DFT results

orthorhombic VTiNaS₃ in Cmcm; r2SCAN; magnetic moment 0.00 μB per atom
trigonal ordered Sb₂Se₂.₅S₀.₅ in P3̄m1; r²SCAN+rVV10; magnetic moment 0.00 μB per atom
hexagonal BiFeV in P6₃/mmc; PBEsol (remark: doubtful); magnetic moment 0.49 μB per atom
cubic ZnFe₃C in Pm3̄m; HISS; magnetic moment 1.70 μB per atom